Simulation summary

| Crystal | Space group | System | Method | Remark | Result |
|---|---|---|---|---|---|
| wolframite-type O4ScTa | - | H_i center | r2SCAN with HSE06 band edges | further charges may be stable | transition level above valence band (+1/-1) 4.65 eV; transition level below conduction band (+1/-1) 1.15 eV |
| CdCu2S2SiTe2 | Fmm2, No. 42 | Al_Si center | HSE06 hybrid DFT | - | transition level above valence band (0/-1) 0.05 eV; transition level below conduction band (0/-1) 1.12 eV |
| bixbyite In2O3 | - | Hf_In–C_O pair | HSE06 hybrid DFT | the host may rearrange around C_O–Hf_In(+5); C_O–Hf_In(+5) may not be converged; C_O–Hf_In(+2) has rearranged away from the named sites | transition level above valence band (+5/+2) 1.96 eV; transition level below conduction band (+5/+2) 0.65 eV |
| BiRuSe | P21/c, No. 14 | N_Se center | HSE06 hybrid DFT | further charges may be stable | transition level above valence band (+1/0) 0.35 eV; transition level below conduction band (+1/0) 0.59 eV; transition level above valence band (0/-1) 0.64 eV; transition level below conduction band (0/-1) 0.30 eV |
| α-Al2O3 | - | Cl_O–C_Al pair | PBE0 | C_Al–Cl_O(-3) has rearranged away from the named sites; C_Al–Cl_O(-4) can rearrange into a lower defect; C_Al–Cl_O(-4) has rearranged away from the named sites; C_Al–Cl_O(-4) may not be converged; C_Al–Cl_O can rearrange into a lower defect | transition level above valence band (-3/-4) 7.10 eV |
| B6HfO18Sr7 | R-3, No. 148 | O_i center | HSE06 hybrid DFT | further charges may be stable | transition level above valence band (0/-1) 2.36 eV; transition level below conduction band (0/-1) 3.76 eV; transition level above valence band (-1/-2) 2.47 eV; transition level below conduction band (-1/-2) 3.66 eV |
| HP2-S2Si | P21/c, No. 14 | Cl_S center, 4e site (0.41, 0.14, 0.58) | HSE06 hybrid DFT | - | transition level above valence band (+1/0) 2.54 eV; transition level below conduction band (+1/0) 1.32 eV; transition level above valence band (0/-1) 2.94 eV; transition level below conduction band (0/-1) 0.92 eV |
| two-layer pseudowollastonite (CaSiO3) | C2/c | interstitial H | r2SCAN with HSE06 band edges | - | transition level above valence band (+1/-1) 4.24 eV; transition level below conduction band (+1/-1) 2.30 eV |